DFT results

MgSc2Pd3 in P4/mmm, at 2.5 GPa by PBEsol -> lowest ω_opt(Γ) (< 0 if imaginary) 88.18 1/cm
SrInAs in Pnma by r2SCAN+rVV10 -> heat of formation -0.95 eV atom⁻¹
Sr2AlRhO6 in Fm-3m by r2SCAN -> CIELAB lightness L* 39, CIELAB a* 9, b* (CIELAB color) 5, CIE 1976 a,b chroma 11
Re2TcO6 in P-31m by r2SCAN+U -> highest magnetic moment on any atom 1.61 μB, magnetization 0.00 T, FM stabilisation energy against the most favourable competing order -45 meV per magnetic atom
Sc2SbSe in R-3m by r2SCAN (remark: metallic, and in good metals electrons carry most of the heat) -> electronic thermal conductivity from the Wiedemann–Franz law at 300 K 23 W/(m K), B/G ratio 1.61, longitudinal wave velocity 5.14 km s⁻¹, sound velocity vT (shear mode) 3.00 km s⁻¹, mean sound speed 3.32 km s⁻¹, θ_Debye 349 K, κ_min 0.77 W/(m K)
In5AlSb6 in P3m1 by r2SCAN -> mean atomic volume 34.2 Å3/atom
ordered SrS0.5Te0.5 in R-3m, on the lattice of Ca2STe by HSE06 -> theoretical bandgap energy 1.90 eV
C14H12N2S4 in P-1 by r2SCAN+D3(BJ) (remark: doubtful) -> average electron effective mass 2.20 m_e
NiAsO3 in P-31m by r2SCAN+U -> shear modulus μ 50 GPa, elastic modulus (E) 130 GPa
CdCm6Si2S14 in P3 by r2SCAN -> Cd 4d orbital occupancy per atom 10, DOS-weighted average of E − E_VBM over occupied Cd 4d states -7.82 eV, Cm 6d orbital occupancy per atom 1.8, Cm 5f orbital occupancy per atom 7.1, center of gravity of occupied Cm 5f states relative to the valence band edge Ev -2.47 eV, Si 3p orbital occupancy per atom 2.1
spinel Na2WO4 by GW (G0W0 from r2SCAN) -> theoretical minimum vertical gap between the valence and conduction bands 7.87 eV, quasiparticle weight at the valence band maximum 0.77, quasiparticle renormalization factor Z at the CBM 0.86, theoretical band gap including spin-orbit coupling 7.85 eV, theoretical smallest direct gap including spin–orbit coupling (SOC) 7.85 eV
NaSe in Cmce by LDA (remark: doubtful: it relaxed to a cell whose proportions differ from the given one's by over 8%) -> mean atomic volume 21.4 Å3/atom